Calculated properties

Q: What does DFT (r2SCAN) give for Zr$_{2}$AuGa$_{3}$ in Fmmm?
A: The colour CIELAB (L*) is 77, the colour CIELAB (a*) is 1, the colour CIELAB (b*) is -1 and the colour CIELAB (C*) is 1.

Q: What does DFT (r2SCAN) give for BaAl$_{2}$GeSi in P3m1?
A: The colour CIELAB (L*) is 71, the colour CIELAB (a*) is 0.00, the colour CIELAB (b*) is -8 and the colour CIELAB (C*) is 8.

Q: What does DFT (r2SCAN) give for CaCuAu in P$\bar{6}$m2?
A: The colour CIELAB (L*) is 77, the colour CIELAB (a*) is 4, the colour CIELAB (b*) is 6 and the colour CIELAB (C*) is 8.

Task: estimate the DFT (r2SCAN) result for La$_{3}$Rh$_{2}$B$_{2}$N$_{3}$ in I4/mmm.
Answer: colour CIELAB (L*) 69, colour CIELAB (a*) -4, colour CIELAB (b*) 2 and colour CIELAB (C*) 5

Task: estimate the DFT (r2SCAN) result for Nb$_{6}$InSi in Pm$\bar{3}$.
Answer: colour CIELAB (L*) 79, colour CIELAB (a*) 0.00, colour CIELAB (b*) 2 and colour CIELAB (C*) 3

Q: What does DFT (r2SCAN) give for LuNi$_{2}$ Laves phase?
A: The colour CIELAB (L*) is 83, the colour CIELAB (a*) is -3, the colour CIELAB (b*) is 7 and the colour CIELAB (C*) is 8.

Task: estimate the r²SCAN+rVV10 result for Bi2Sn5S8 in P-3m1.
Answer: colour CIELAB (L*) 77, colour CIELAB (a*) 1, colour CIELAB (b*) -5 and colour CIELAB (C*) 5

Task: estimate the DFT (r2SCAN) result for Cu2As in P4/nmm.
Answer: colour CIELAB (L*) 64, colour CIELAB (a*) 18, colour CIELAB (b*) -22 and colour CIELAB (C*) 29

Task: estimate the DFT (r2SCAN) result for LaPd$_{3}$Zn$_{2}$ in P6/mmm.
Answer: colour CIELAB (L*) 80, colour CIELAB (a*) 2, colour CIELAB (b*) -1 and colour CIELAB (C*) 2

Q: What does DFT (r2SCAN) give for Cu$_{2}$GeSe$_{3}$ in P31m?
A: The colour CIELAB (L*) is 62, the colour CIELAB (a*) is -3, the colour CIELAB (b*) is 1 and the colour CIELAB (C*) is 3.

Task: estimate the DFT (r2SCAN) result for NbFe$_{4}$P$_{2}$ in P4$_{2}$/mnm.
Answer: colour CIELAB (L*) 79, colour CIELAB (a*) -2, colour CIELAB (b*) 2 and colour CIELAB (C*) 3

Task: estimate the DFT (r2SCAN) result for YPdPtAg in Pmmm.
Answer: colour CIELAB (L*) 79, colour CIELAB (a*) 3, colour CIELAB (b*) 1 and colour CIELAB (C*) 3